Computed values

Ag8Pd4Sr in I4/mmm was studied in r²SCAN, where its electrons per atom (filled shells, Pd 4d) equals 9.5, its band centre from the Fermi level (filled shells, Pd 4d) equals -2.36 eV, its electrons per atom (filled shells, Ag 4d) equals 9.9 and its band centre from the Fermi level (filled shells, Ag 4d) equals -4.61 eV. Within r²SCAN, Mg4Rh2GaSi in P-6m2 is found to have an electrons per atom (filled shells, Rh 4d) of 8.7, a band centre from the Fermi level (filled shells, Rh 4d) of -2.62 eV, an electrons per atom (filled shells, Ga 4s) of 1.4, a band centre from the Fermi level (filled shells, Ga 4s) of -6.71 eV, an electrons per atom (filled shells, Ga 4p) of 2.8 and a band centre from the Fermi level (filled shells, Ga 4p) of -2.92 eV. HgKICl2 in P2_1/m was studied in r²SCAN+rVV10, where its electrons per atom (filled shells, Cl 3p) equals 5.7 and its band centre from the valence band top (filled shells, Cl 3p) equals -1.57 eV. Within r²SCAN, RuMg2YbH8 in P-3m1 is found to have an electrons per atom (filled shells, H 1s) of 1.3 and a band centre from the valence band top (filled shells, H 1s) of -5.96 eV. Within r²SCAN, IrFe3Ta2 in P6_3/mmc is found to have an electrons per atom (filled shells, Ta 5d) of 4.1, a band centre from the Fermi level (filled shells, Ta 5d) of -2.68 eV, an electrons per atom (filled shells, Fe 3d) of 6.7, a band centre from the Fermi level (filled shells, Fe 3d) of -3.02 eV, an electrons per atom (filled shells, Ir 5d) of 7.9 and a band centre from the Fermi level (filled shells, Ir 5d) of -4.13 eV. Within r²SCAN, Pr6N3S4Cl in Pnma is found to have an electrons per atom (filled shells, Cl 3p) of 5.4 and a band centre from the valence band top (filled shells, Cl 3p) of -5.08 eV. weberite-type NbGd3O7 in Cmcm was studied in r²SCAN, where its electrons per atom (filled shells, Gd 5d) equals 1.1, its band centre from the valence band top (filled shells, Gd 5d) equals -2.67 eV, its electrons per atom (filled shells, Gd 4f) equals 7.1, its band centre from the valence band top (filled shells, Gd 4f) equals -2.54 eV, its electrons per atom (filled shells, Nb 4d) equals 2.5 and its band centre from the valence band top (filled shells, Nb 4d) equals -4.10 eV. Within r²SCAN, SnPdCuS4 in Imma is found to have an electrons per atom (filled shells, Cu 3d) of 9.7, a band centre from the Fermi level (filled shells, Cu 3d) of -2.58 eV, an electrons per atom (filled shells, Pd 4d) of 8.7, a band centre from the Fermi level (filled shells, Pd 4d) of -3.97 eV, an electrons per atom (filled shells, Sn 5s) of 1.2 and a band centre from the Fermi level (filled shells, Sn 5s) of -8.84 eV.